formula; space group; functional; remark; net magnetic moment [μB/formula unit]
Mn4CuAlC2; P-6m2; r²SCAN; -; 0.00
Bi12TiO20; I23, cubic; r²SCAN; -; 0.00
Cd4ZnO5; R3m, rhombohedral; r2SCAN+rVV10; -; 0.00
MnPd2Al; P4/mmm, tetragonal; LDA; not the ground state; 4.08
MnFeCo6; P4/mmm, tetragonal; PW91; -; 12.93
La2NpS5; Pnma, orthorhombic; r²SCAN; -; 0.00
V3Al; Pm-3n; r2SCAN+SOC; other calculations of this phase find no net moment; 1.74
Sn2VO3(BO3); P2_1/c, monoclinic; r2SCAN+rVV10; the magnetic order is undecided; 1.89
La3Ag3Al2; P4/mmm, tetragonal; r²SCAN; -; 0.00
MnGeSe4; P2/m; OFR2; other calculations of this phase find no net moment; 2.78
Sn15MoTe16; Im-3m, cubic; r2SCAN+rVV10; -; 3.97
CuNb2O6; P222, orthorhombic; r2SCAN+U; the magnetic order is undecided; 0.50
Ti2Co3Zn; P4/mmm; r²SCAN; -; 0.00
ScBiFe2O6; R3, rhombohedral; HSE06; -; 0.00
Li4TiFe3O8; C2/m, monoclinic; PBE+U; other calculations of this phase find no net moment; 6.00
CrRhAs; P-62m, hexagonal; r²SCAN; -; 0.00